At the HSE06 level, N on C's site next to O on C's site in 4H-SiC [P63mc] shows a M_tot (q = +3) of 0 μ_B, a M_tot (q = +2) of 1 μ_B, a M_tot (q = +1) of 0 μ_B and a M_tot (q = -1) of 0 μ_B.